DFT results

Task: estimate the PBEsol+D3(BJ) result for a sheet of GaTeSiAs (two layers, parallel, Te over Si).
Answer: binding energy of the two layers 0.574 J/m²